First-principles data

r2SCAN run on NaLiB4O7 in Fdd2 finished: frequency of the strongest IR mode = 976 cm⁻¹, IR intensity of the most intense mode = 1326 km/mol, total integrated IR intensity = 10352 km/mol, maximum polar-mode LO frequency ωLO = 1492 cm⁻¹
r2SCAN run on orthorhombic CsGeB₃O₇ in Pna2₁, No. 33 finished: frequency of the strongest IR mode = 1217 cm⁻¹, IR intensity of the most intense mode = 2379 km/mol, total integrated IR intensity = 9204 km/mol, maximum polar-mode LO frequency ωLO = 1523 cm⁻¹
r²SCAN+U and HSE06 run on MnTi3V2(PO4)6 in R3 finished: frequency of the strongest IR mode = 911 cm⁻¹, IR intensity of the most intense mode = 6851 km/mol, total integrated IR intensity = 46141 km/mol, maximum polar-mode LO frequency ωLO = 1287 cm⁻¹
r²SCAN+U and HSE06 run on triclinic Fe₃F₈·2H₂O in P1̄, No. 2 finished: frequency of the strongest IR mode = 3647 cm⁻¹, IR intensity of the most intense mode = 1787 km/mol, total integrated IR intensity = 8439 km/mol, maximum polar-mode LO frequency ωLO = 3674 cm⁻¹
r2SCAN run on tetragonal ErBi₂O₄Br in P4/mmm, No. 123 finished: frequency of the strongest IR mode = 269 cm⁻¹, IR intensity of the most intense mode = 4327 km/mol, total integrated IR intensity = 6876 km/mol, maximum polar-mode LO frequency ωLO = 546 cm⁻¹
r2SCAN run on cubic CsY(SeO₃)₂ in Pa3̄, No. 205 finished: frequency of the strongest IR mode = 698 cm⁻¹, IR intensity of the most intense mode = 4342 km/mol, total integrated IR intensity = 6671 km/mol, maximum polar-mode LO frequency ωLO = 854 cm⁻¹
r²SCAN and PBEsol+U run on tetragonal NaFeAs in P4/nmm, No. 129 finished: frequency of the strongest IR mode = 218 cm⁻¹, IR intensity of the most intense mode = 128 km/mol, total integrated IR intensity = 341 km/mol, maximum polar-mode LO frequency ωLO = 258 cm⁻¹
r2SCAN run on monoclinic K₂Pt(NO₂)₃Cl₃ in P2₁/m, No. 11 finished: frequency of the strongest IR mode = 1569 cm⁻¹, IR intensity of the most intense mode = 1260 km/mol, total integrated IR intensity = 5267 km/mol, maximum polar-mode LO frequency ωLO = 1595 cm⁻¹